First-principles data

DFT (r2SCAN) predicts that tetragonal Ti₅Zn₃ (space group No. 123) has a 3d-projected local density of states at the Fermi level per eV per titanium atom of 0.92 and a 3d-projected local density of states at the Fermi level per eV per zinc atom of 0.016.

DFT (r2SCAN) gives tetragonal MgPt₆In (space group No. 123) a 5d-projected local density of states at the Fermi level per eV per platinum atom of 0.86, a 5s-projected local density of states at the Fermi level per eV per indium atom of 0.17 and a 5p-projected local density of states at the Fermi level per eV per indium atom of 0.11.

DFT (r2SCAN) gives hexagonal Y₃Ir₂PtSn₃ (space group No. 189) a 4d-projected local density of states at the Fermi level per eV per yttrium atom of 0.42, a 5d-projected local density of states at the Fermi level per eV per iridium atom of 0.46, a 5d-projected local density of states at the Fermi level per eV per platinum atom of 0.10, a 5s-projected local density of states at the Fermi level per eV per tin atom of 0.015 and a 5p-projected local density of states at the Fermi level per eV per tin atom of 0.41.

DFT (r2SCAN) gives orthorhombic Zr₂Cu₃Ga (space group No. 69) a 4d-projected local density of states at the Fermi level per eV per zirconium atom of 1.20, a 3d-projected local density of states at the Fermi level per eV per copper atom of 0.16, a 4s-projected local density of states at the Fermi level per eV per gallium atom of 0.038 and a 4p-projected local density of states at the Fermi level per eV per gallium atom of 0.56.